Sr2AgSn3 (Pmm2) | r²SCAN | resistivity–mean free path product along the worst axis: 54.0 ×10⁻¹⁶ Ω m²
Mn3Pt4Al (I4/mmm) | r²SCAN | resistivity–mean free path product along the worst axis: 25.3 ×10⁻¹⁶ Ω m²
Sc5Mg2Cu2Ag (P4/mbm) | r²SCAN | resistivity–mean free path product along the worst axis: 24.5 ×10⁻¹⁶ Ω m²
La2ScIn3 (P4/mmm) | r²SCAN | resistivity–mean free path product along the worst axis: 38.7 ×10⁻¹⁶ Ω m²
La6N5 (C2/m) | r²SCAN | resistivity–mean free path product along the worst axis: 30.9 ×10⁻¹⁶ Ω m² | transport spin polarization: -3 %
Ni3GeP (Cm) | r²SCAN | resistivity–mean free path product along the worst axis: 18.8 ×10⁻¹⁶ Ω m²
Fe3Ir2 (C2/m) | r²SCAN | resistivity–mean free path product along the worst axis: 20.6 ×10⁻¹⁶ Ω m²
Tc3Ir (P63/mmc) | r²SCAN | resistivity–mean free path product along the worst axis: 8.43 ×10⁻¹⁶ Ω m²
BaIrGe3 (I4mm) | r²SCAN | resistivity–mean free path product along the worst axis: 25.1 ×10⁻¹⁶ Ω m²
V5Ru6Zn (Cmmm) | r²SCAN | resistivity–mean free path product along the worst axis: 18.7 ×10⁻¹⁶ Ω m² | transport spin polarization: 15 %
YSc2Ga4 (I4/mmm) | r²SCAN | resistivity–mean free path product along the worst axis: 13.5 ×10⁻¹⁶ Ω m²
ScIr2Ga (P4/mmm) | r²SCAN | resistivity–mean free path product along the worst axis: 207 ×10⁻¹⁶ Ω m²
BaPd3Au9 (C2/m) | r²SCAN | resistivity–mean free path product along the worst axis: 23.1 ×10⁻¹⁶ Ω m²
ZrV2Mn3 (P4/mmm) | r²SCAN | resistivity–mean free path product along the worst axis: 33.7 ×10⁻¹⁶ Ω m² | transport spin polarization: 26 %
CaPd2Al5 (Immm) | r²SCAN | resistivity–mean free path product along the worst axis: 17.8 ×10⁻¹⁶ Ω m²
ScCrAs2 (R-3m) | r²SCAN | resistivity–mean free path product along the worst axis: 47.6 ×10⁻¹⁶ Ω m² | transport spin polarization: -17 %